Simulation summary

a-SiLaTaOx (Si:La:Ta = 67:25:8) was studied in r2SCAN (remark: a learned potential made the glass), where its formation energy E_f equals -3.120 eV atom⁻¹. a-SiSrAlOx (Si:Sr:Al = 59:35:6) was studied in r2SCAN (remark: a learned potential made the glass), where its formation energy E_f equals -3.088 eV atom⁻¹. Within r2SCAN, a-Si-Y-O-N (cation ratio Si:Y = 90:10, N/(N+O) = 0.08) (remark: a learned potential made the glass) is found to have a formation energy E_f of -2.815 eV atom⁻¹.